vdW-DF3-opt2 predicts that Zr₂TiHfN₄ [P3m1] has a D(E) averaged from about 0.2 eV below to about 0.2 eV above E_F of 0.292 states/eV per atom. r²SCAN+rVV10 predicts that the (001) surface plane of CsUZrTe₅ [Pmma] (outermost layer U, subsurface 4 Te) has a work function of 4.40 eV. r²SCAN with HSE06 band edges gives Pt5Ga3 on diamond(001) (remark: this method failed its lab check) an n-type Schottky barrier of 4.67 eV and a p-type Schottky barrier of 0.62 eV. BEEF-vdW gives NiV₂MoO₆ [R3] (remark: not the ground state; doubtful: it includes the strain energy of another functional's geometry) an E_form of -1.79 eV atom⁻¹. r²SCAN+rVV10 gives a neutral manganese vacancy defect (Vac_{Mn}) in MnBr₂ (manganous bromide) [P6₃mc] (periodic cell with 24 atoms) an average displacement of first-nearest-neighbor atoms away from the defect site of 0.022 Å and a max. displacement of host atoms of 0.193 Å. DFT (r2SCAN) gives RbHg₃F₉ [P6/mmm] an average Rb Bader charge of 0.96 e, an average Hg Bader charge of 1.56 e and an average F Bader charge of -0.63 e. r²SCAN+SOC gives conduction electrons in Ba₂CaC₆O₆N₆ [R-3] a Seebeck coefficient α for a doping density of 1e+18/cm³ at room temperature of -742 μV K⁻¹, a Seebeck coefficient α for a doping density of 1e+19/cm³ at room temperature of -543 μV K⁻¹, a Seebeck coefficient α for a doping density of 1e+20/cm³ at room temperature of -346 μV K⁻¹ and a Seebeck coefficient α for a doping density of 1e+21/cm³ at room temperature of -152 μV K⁻¹. DFT (r2SCAN) predicts that Pt₂TaGa [P4/mmm] has a spectral reflectance R(λ) at 450 nm of 48 %, a spectral reflectance R(λ) at 550 nm of 50 %, a spectral reflectance R(λ) at 633 nm of 56 % and a spectral reflectance R(λ) at 650 nm of 57 %. DFT (r2SCAN) predicts that PdSe2 [Pnnm] has a Se–Se nearest-neighbor distance of 2.40 Å and a first-neighbor distance r(Pd–Se) of 2.56 Å. DFT-PBEsol predicts that half-Heusler HfRhAs has a lowest ω_opt(Γ) (< 0 if imaginary) of 179.0 cm-1. DFT (r2SCAN) predicts that Sc₃Cu₂Ga₃ [Cmcm] has a spectral width of the indefinite-permittivity range of 0.00 eV and an interband ε_2 averaged over 800–2500 nm of 42. r²SCAN+rVV10 predicts that FrK₂TaPo₄ [I-42m] has an average Bader volume of Fr of 44.2 Å3, an average Bader volume of K of 24.8 Å3, an average Bader volume of Ta of 20.9 Å3 and an average Bader volume of Po of 59.1 Å3. DFT-PBEsol gives neutral interstitial oxygen (Oᵢ) in Ca₂RhPt₃ [R-3m] (vs. pure elements, 24 atoms/cell) a ΔE_f of -0.66 eV. HSE06+SOC predicts that the GaAs/InAlP (56.25% In) interface on a (110) GaAs substrate has a valence band step from In₀.₅₆₂₅Al₀.₄₃₇₅P to GaAs of 0.669 eV, a calculated E_g(GaAs) of 1.304 eV and a calculated E_g(In₀.₅₆₂₅Al₀.₄₃₇₅P) of 2.103 eV. DFT (r2SCAN) predicts that CuIn [C2/m] has a Cu 3d projected DOS at the Fermi level (states/eV per Cu atom) of 0.071, an In 5s projected DOS at the Fermi level (states/eV per In atom) of 0.097 and an In 5p projected DOS at the Fermi level (states/eV per In atom) of 0.24. r²SCAN+SOC predicts that valence-band holes in PdSiSe₃ [C2/m] (remark: The undoped crystal's own electrons and holes change the coefficient by 10 μV/K or more up to 10¹⁸ per cm³ at 900 K, and the second set's often at heavier doping and lower temperature too. Those values hang on the gap, and on giving electrons and holes the same relaxation time. r2SCAN usually makes a gap too narrow) has a maximum PF/τ at 600 K of 28 ×10¹⁰ W/(m K² s) and a maximum PF/τ at 900 K of 35 ×10¹⁰ W/(m K² s).